Cs3F4S2Sb in P-1
functional: r2SCAN+rVV10
density: 4.10 g/cm³
energy above competing phases: 79 meV/atom
cohesive energy: 3.64 eV/atom